{"formula": "Lu2WO6", "sg": "P2/c", "case": "neutral Lu vacancy, site 4g at 0.3 0.32 0.92, Lu-rich", "xc": "DFT (r2SCAN)", "formation energy before relaxation [eV]": 15.70, "total moment difference (final − initial) [μ_B]": 1}
{"formula": "Ag2S3", "sg": "Fdd2, no. 43", "xc": "HSE06 + SOC", "intrinsic Seebeck coefficient along the a axis at 900 K [uV/K]": 372, "intrinsic Scc(900 K) [uV/K]": 226}